Simulation summary

crystal & symmetry & case & functional & remark & result \\
\hline
ZnRuCoMn & F-43m & - & r²SCAN & - & reflectance (450 nm) 55 %; reflectance (550 nm) 58 %; reflectance (633 nm) 61 %; reflectance (650 nm) 61 % \\
BaSrCa2P2O & I4mm & +0.5% uniaxial strain along [001] & GGA-PBEsol & - & energy relative to the unstrained cell 0.158 meV/atom; uniaxial stress, positive in tension 0.421 GPa \\
MnNa2Se3 & C2/m & - & r²SCAN & - & electron density of states mass 3.4 m_e; effective density of conduction states at 300 K 1.6e+20 per cm³; distance to the next conduction band of its spin 0.19 eV; hole mass 1.0 m_e; hole density of states mass 1.9 m_e; effective density of valence states at 300 K 6.4e+19 per cm³ \\
Ge35Te31Se34 glass (at.%) & - & - & r2SCAN with HSE06's shift & a learned potential made the glass; this method failed a lab check: Tauc gap, between like materials & computed Tauc gap 0.745 eV \\